Q: What does RPA@r2SCAN give for Pd3PtAg4 (space group No. 21)?
A: The E_mix (ref. PdAg and PtAg, both I41/amd) is -7.923 meV/atom.